Simulation summary

At the HSE06 + spin-orbit coupling level, the InxAl1−xN (x = 0.125)/AlN heterojunction, pseudomorphic on Al0.625Ga0.375N(0001) (remark: this method failed a lab check: barrier for holes) shows a valence band offset of In0.125Al0.875N with respect to AlN of 0.170 eV.